Calculated properties

KAlSe2 (potassium aluminum selenide) (I4/mcm) was studied in r2SCAN meta-GGA, where its total magnetization equals 0.00 μB per formula unit.

Within r2SCAN meta-GGA, Eu2CdAs2 (europium cadmium arsenide) (Cmc21) is found to have a magnetic moment of 14.0 μB per formula unit.